formula	symmetry	functional	volume of the unit cell [Å³]	number of atoms in the cell
Sr2AuN	Cmcm	LDA	350.4	16